First-principles data

tetragonal Fe3AlN4 in #115, (114) slab | r2SCAN | surface formation energy 1.9 J/m²
tetragonal LaLu2Si6N11 in #100, (001) slab | r2SCAN (remark: may be polar) | surface formation energy 2.1 J/m²
Bi2InS4Cl in C2/m, (001) surface, ending in half a plane of Cl over S | r²SCAN+rVV10 | surface formation energy 0.4 J/m²
In4Te in I4/m, (501) surface | r²SCAN+rVV10 | surface formation energy 0.3 J/m²
tetragonal Nb5W3 in #123, (110) slab | r2SCAN | surface formation energy 2.7 J/m²
cubic Sr3LaAl2Ta2O12 in #224, (100) slab | r2SCAN | surface formation energy 1.3 J/m²
monoclinic HfTi2CrC4 in #12, (010) slab, film thickness 6.1 Å | r2SCAN | surface formation energy 3.2 J/m²
rhombohedral HfTi2Nb4Mo in #166, (01-18) slab | PBEsol | surface formation energy 2.2 J/m²
Sc6Al2O in Fm-3m, (111) surface, 20.2 Å film | SevenNet-0 (machine-learned potential) | surface formation energy 1.2 J/m²
cubic LaNiSb in #216, (110) slab, terminated by LaNiSb over LaNiSb | r2SCAN | surface formation energy 1.0 J/m²
Rh2B in P42/mnm, (110) surface | r2SCAN | surface formation energy 1.7 J/m²
orthorhombic YAsTe in #62, (001) slab, film thickness 6.0 Å | PBEsol | surface formation energy 1.1 J/m²
MgYAl in P63/mmc, (10-10) surface, 8.7 Å film | SOGGA | surface formation energy 1.6 J/m²
Sr4Nb5O15 in C2/m, (20-1) surface | r2SCAN | surface formation energy 1.3 J/m²
VWNi6 in P4/mmm, (001) surface | r2SCAN | surface formation energy 2.8 J/m²
orthorhombic Ti5Ru6Al in #71, (001) slab, film thickness 12.9 Å | r2SCAN | surface formation energy 2.9 J/m²
Th3In2C in Cmmm, (100) surface | r2SCAN | surface formation energy 1.0 J/m²
orthorhombic PbHfO3 in #38, (010) slab | r²SCAN+rVV10 | surface formation energy 1.6 J/m²
LiZnP in F-43m, (331) surface | r2SCAN | surface formation energy 0.7 J/m²